DFT results

Rb2PuBr6 (P21/c) by r²SCAN+U -> zz component of the Rb electric-field-gradient tensor in its principal axis system 1.08 ×10²¹ V/m², ηQ(Rb) 0.70, abs(CQ) for Rb 3.50 MHz, highest-frequency Rb NQR line 1.89 MHz
melt-quenched amorphous (SnO₂)₀.₅₃₂(In₂O₃)₀.₁₅₆(ZrO₂)₀.₃₁₂ by r²SCAN+rVV10 (remark: a learned potential made the glass) -> ε∞ 4.38, ε_static 16.6